Calculated properties

formula & space group & system & method & remark & result \\
\hline
tetragonal BaGaAlTe4 (barium gallium aluminum telluride) & P4/nbm & (210) facet, top layer BaTe (out of BaGaAlTe2), then Te, GaAlTe (out of BaGaAlTe2) and Te, from the bulk band edges & r2SCAN+rVV10 & - & surface EA 3.19 eV \\
hexagonal C1 Si1 & P63mc & vacancy on the C sublattice, site 2a at 0 0 0.17, in the growth that favours it most & r2SCAN with HSE06 band edges & further charges may be stable & ΔHf (EF = E_VBM + Eg/2) 3.64 eV \\
monoclinic intermetallic Sc2Co2RhSn2 & Cm & - & PET-OMat-S (machine-learned potential) & - & alloy formation enthalpy from the R3m parent compounds Sc2Rh3Sn2 and Sc2Co3Sn2 5.650 meV per atom \\
Cu2HgSiSe4(010)/Ba2NF(0001) & - & - & r2SCAN+rVV10 & - & separation work 0.633 J m-2; minimum distance across the interface d_min 2.12 Å; interfacial dipole 1.55 eV \\
hexagonal intermetallic UCuGa & P63/mmc & (10-10) facet, top layer CuGa, then 2 U & DFT-r2SCAN & - & E_surf 1.65 J m-2 \\
monoclinic intermetallic Sr8AgIn2 & C2/m & - & DFT-r2SCAN & metallic, and in good metals electrons carry most of the heat & Pugh's ductility index (B/G) 1.70; longitudinal wave speed cL 2.94 km/s; sound velocity vT (shear mode) 1.69 km/s; mean sound velocity vm 1.88 km/s; θD 163 K; κph,min 0.30 W/m-K \\
YNiBi0.257Sb0.743 & F-43m & randomly mixed alloy & DFT-r2SCAN & - & mean first-shell distance R for Ni–Sb pairs 2.74 Å; mean first-shell distance R for Ni–Bi pairs 2.80 Å \\
tetragonal intermetallic Ti5NbFe4 & P4/mmm & - & DFT-r2SCAN & - & elastic modulus c11 376 GPa; elastic modulus c12 90.3 GPa; elastic modulus c13 112 GPa; elastic modulus c33 305 GPa; elastic modulus c44 85.3 GPa; elastic modulus c66 62.0 GPa \\